DFT (r2SCAN) predicts that Sc3Ga2 in P4/mbm, tetragonal has a reflectance (450 nm) of 38 %, a reflectance (550 nm) of 44 %, a reflectance (633 nm) of 58 % and a reflectance (650 nm) of 60 %.
hybrid DFT (HSE06) gives the H–Zn complex (H_i–Zn_Ga) in GaN (remark: shallow levels aren't counted) an only stable charge of 0 e.
r2SCAN + spin-orbit coupling gives holes in ThAgPO in P4/nmm (remark: The undoped crystal's own electrons and holes change the coefficient by 10 μV/K or more up to 10¹⁸ per cm³ at 300 K, up to 10¹⁹ at 600 K and up to 10¹⁹ at 900 K, and the second set's often at heavier doping and lower temperature too. Those values hang on the gap, and on giving electrons and holes the same relaxation time. r2SCAN usually makes a gap too narrow. HSE06 gives these bands a gap of 0.30 eV) a highest power factor over relaxation time (with a coefficient of at least 100 microvolt per K, 300 K) of 2.1 ×10¹⁰ W/(m K² s) and a highest power factor over relaxation time (with a coefficient of at least 100 microvolt per K, 600 K) of 12 ×10¹⁰ W/(m K² s).
hybrid DFT (HSE06) predicts that Ag2S in Cmcm, orthorhombic has a calculated least direct gap of 2.11 eV. In the lab, Ag2S (low-temperature monoclinic, P21/c) shows a band gap of 1.0 eV (298 K).
DFT (r2SCAN) predicts that a (100)-oriented CoRh2Se4 surface in C2/m, monoclinic (terminated by 2 Se, with Rh beneath and, on the other side, Co-terminated, with 2 Se beneath) has a mean surface energy of 0.70 J/m² and a mean tensile surface stress averaged over directions of 1.4 N/m.
PET-OMAD-S (machine-learned potential) predicts that Be2CdZn2S5 in R3m, rhombohedral has a volume of 18 Å³/atom.
r2SCAN+rVV10 gives Fm-3m Cu(110) on P6/mmm TaB2(10-11) a work of separation of 2.79 J/m², a shortest distance across of 2.05 Å and a contact potential of 0.0664 eV.
r2SCAN and r2SCAN+rVV10 gives Sr2CaP2 in Cmc21, orthorhombic a largest Pockels coefficient of 2.20 pm/V, a largest n3r of 34.8 pm/V and a largest n3r over the permittivity along the field of 2.39 pm/V.